{"compound": "Ca4AsPO", "space_group": "I4mm", "method": "r2SCAN with spin–orbit coupling", "VB split-off energy [eV]": 0.15, "valence-band spin splitting Δv [meV]": 0.00, "valence-band spin-splitting coefficient α [eV Å]": 0.11, "CB spin splitting [meV]": 0.00}
{"compound": "Ca4GeN4", "space_group": "P2_1/c", "system": "vacant germanium site", "method": "r2SCAN with HSE06 band edges", "number of unpaired electrons (q = -2)": 0.00}
{"compound": "Mn3Sn(PO4)4", "space_group": "Pm", "method": "PBEsol+DMFT at 600 K, paramagnetic", "largest equal-time local moment along one axis in DMFT [μ_B]": 4.85, "largest long-lived local moment along one axis in paramagnetic DMFT [μ_B]": 4.84, "Eg (DMFT, paramagnetic) [eV]": 2.61}
{"compound": "ordered GaSe0.25S0.75", "space_group": "Cm", "method": "rev-vdW-DF2", "volume per atom [Å³ per atom]": 22.7}